* CaHf2Ir2 (No. 69): SevenNet-0 (machine-learned potential) conventional cell volume (Z = 4) 442.6 Å³, volume per atom 22.13 Å³
* HfC (P63mc): revPBE conventional cell volume 128.9 Å³, number of atoms in the cell 8, volume per atom 16.11 Å³